[DFT (r2SCAN)] LaRu4P12(2 1 1) (space group #204), terminated by P over P and LaRu2: E_vac − E_F = 4.18 eV
[DFT (r2SCAN)] cubic Laves phase YAl2(1 1 0), terminated by half a layer of Al over YAl: E_vac − E_F = 3.94 eV
[DFT (r2SCAN)] PdCo2NiGe2(11-20) (space group #156), 4.0 Å thick layer: E_vac − E_F = 4.62 eV
[DFT (r2SCAN)] D022 VPt3 (space group I4/mmm), (001) surface: E_vac − E_F = 4.87 eV
[DFT (r2SCAN)] TmRuGe(1 0 1) (space group #62), terminated by TmGe over Tm: E_vac − E_F = 3.22 eV
[DFT (r2SCAN)] Zr3GaN (space group Cmcm), (130) surface: E_vac − E_F = 3.77 eV
[DFT-LDA] CaCuIn2(0 1 0) (space group #63), 5.3 Å thick layer (remark: doubtful): E_vac − E_F = 2.91 eV
[hybrid DFT (HSE06)] Ca3Pd, slab cut parallel to the (010) plane, approx. thickness 10 Å, Ba instead of the outermost Ca (remark: doubtful: this k-mesh is coarse for a metal): E_vac − E_F = 2.26 eV
[optB88-vdW] ScHfIr2 (space group P4/mmm), (110) surface, 4.4 Å film: E_vac − E_F = 4.21 eV
[DFT (r2SCAN)] RhZr2Te6(0001) (space group #166): E_vac − E_F = 4.87 eV
[hybrid DFT (HSE06)] SrPd2Si2, (100) film, about 8 Å thick, with Pt for the outermost Pd: E_vac − E_F = 3.89 eV
[DFT (r2SCAN)] τ7-Fe2Al3Si3(0 1 0), ISPIN = 1: E_vac − E_F = 4.53 eV
[DFT (r2SCAN)] BaPtSi(1 1 1) (space group #198), terminated by half a layer of Ba over Pt: E_vac − E_F = 3.32 eV
[DFT (r2SCAN)] Mg6Rh5Au(1 3 2) (space group #65): E_vac − E_F = 4.27 eV
[DFT (r2SCAN)] MgLaAu2Zn2(10-10) (space group #164), 7.8 Å thick layer: E_vac − E_F = 3.77 eV
[HSEsol] Pd2Ga2Al, slab cut parallel to the (10-10) plane, roughly 11 angstroms thick, using the ordered phase's crystallographic axes: E_vac − E_F = 4.73 eV
[DFT (r2SCAN)] Nb2NiP(1 0 0) (space group #11), terminated by NiP over 2 Nb: E_vac − E_F = 4.43 eV
[r2SCAN+U] Ti4CO5(0 0 1) (space group #12), terminated by half a layer of O over O and Ti: E_vac − E_F = 4.79 eV
[DFT (PBEsol)] Ti3Pt2NiGe3(11-20) (space group #156), 6.2 Å thick layer: E_vac − E_F = 4.34 eV
[DFT (r2SCAN)] HfCoGa(11-20) (space group #189), terminated by half a layer of Ga over 2 Hf: E_vac − E_F = 3.39 eV
[DFT (r2SCAN)] FeCo2B (space group Pnma), (021) surface: E_vac − E_F = 4.61 eV
[MS-B86bl] PtPd3Ag2, slab cut parallel to the (001) plane, roughly 8 angstroms thick, using the ordered phase's crystallographic axes: E_vac − E_F = 4.60 eV
[DFT (r2SCAN)] BaSrNi4Ge2(10-10) (space group #187), terminated by half a layer of Ge over BaNi2: E_vac − E_F = 3.69 eV
[mBEEF] Y2IrGa3(10-10) (space group #194), 14.1 Å thick layer: E_vac − E_F = 3.21 eV